r2SCAN+rVV10 predicts that Ag2HgSiTeS3 [Cm] has a NN Si–S separation of 2.12 Å, a NN Ag–S separation of 2.51 Å, a NN Si–Te separation of 2.53 Å and a NN Hg–S separation of 2.62 Å.